DFT results

Q: What does r²SCAN give for CaGa2O4 (Pna21)?
A: The volume of the conventional unit cell is 729.1 Å³ and the number of formula units Z is 8.

Q: What does r²SCAN give for Nb2IrPd2 (No. 71)?
A: The unit cell volume is 157.2 Å³ and the number of formula units Z is 2.

Q: What does rev-vdW-DF2 give for SiTe2 (No. 21)?
A: The conventional cell volume is 609.5 Å³ and the number of formula units Z is 6.

Task: estimate the r²SCAN result for La2Co2I (No. 187).
Answer: unit cell volume (Z = 1) 126.8 Å³

Task: estimate the r²SCAN result for TaNbC2 (No. 59).
Answer: unit cell volume 89.62 Å³, number of formula units Z 2 and volume per atom 11.20 Å³

Task: estimate the r²SCAN result for Fe2Zn3Ge (No. 194).
Answer: unit cell volume (Z = 2) 165.9 Å³

Q: What does PBE give for La2BiInO6 (No. 187)?
A: The cell volume is 171.0 Å³, the number of atoms in the cell is 10 and the volume per atom is 17.10 Å³.

Task: estimate the PET-OMAD-S (machine-learned potential) result for CuAu-ordered Ga0.5Al0.5N.
Answer: cell volume V (4 atoms) 43.71 Å³

Task: estimate the PBE result for NdNi9In2 (No. 127).
Answer: conventional cell volume 332.4 Å³, number of atoms in the cell 24 and volume per atom 13.85 Å³

Q: What does r²SCAN+D3(BJ) give for MgLu2SiO6 (R-3)?
A: The unit cell volume (hexagonal axes) is 298.8 Å³ and the number of formula units Z is 3.

Q: What does r²SCAN+rVV10 give for NaMgPdAgSb2 (R3m)?
A: The unit cell volume (hexagonal axes) is 400.0 Å³ and the number of atoms in the cell is 18.

Q: What does r²SCAN give for Ta2MoC2 (No. 139)?
A: The unit cell volume (10 atoms) is 123.7 Å³ and the volume per atom is 12.37 Å³.

Q: What does r²SCAN+rVV10 give for GdTe2O5Cl (No. 51)?
A: The unit cell volume is 255.1 Å³ and the number of atoms in the cell is 18.

Q: What does PBEsol give for Zr3TiO8 (No. 215)?
A: The volume of the unit cell is 129.3 Å³, the number of formula units Z is 1 and the volume per atom is 10.77 Å³.

Task: estimate the PBEsol result for Ba2Bi2O2Te3 (No. 12).
Answer: conventional cell volume (18 atoms) 527.8 Å³ and volume per atom 29.32 Å³

Q: What does r²SCAN give for KNd(SO4)2 (No. 12)?
A: The volume of the conventional unit cell is 653.3 Å³, the number of atoms in the cell is 48 and the volume per atom is 13.61 Å³.

Q: What does r²SCAN give for MgAu3Zn2 (No. 123)?
A: The volume of the conventional unit cell (6 atoms) is 97.32 Å³.

Task: estimate the LDA result for Ti2Al (No. 194).
Answer: conventional cell volume 93.74 Å³ and number of atoms in the cell 6

Q: What does r²SCAN+rVV10 give for Cs2NaAsO3 (No. 198)?
A: The unit-cell volume (28 atoms) is 677.3 Å³ and the volume per atom is 24.19 Å³.

Task: estimate the B3LYP result for Sn12Ge11TeO48 (Cmmm).
Answer: cell volume 1601 Å³ and number of atoms in the cell 144

Task: estimate the HSE06 result for La3Sc5O12 (No. 230).
Answer: unit cell volume (Z = 8) 2270 Å³ and volume per atom 14.19 Å³

Task: estimate the PBEsol result for Fe4AsPO11 (No. 1) (remark: not the ground state).
Answer: unit cell volume 183.1 Å³, number of formula units Z 1 and volume per atom 10.77 Å³

Q: What does PBE give for TiTaSi4 (No. 11)?
A: The volume of the conventional unit cell is 177.1 Å³ and the number of atoms in the cell is 12.

Q: What does r²SCAN give for CdRh2O4 (No. 227)?
A: The unit-cell volume is 680.4 Å³, the number of atoms in the cell is 56 and the volume per atom is 12.15 Å³.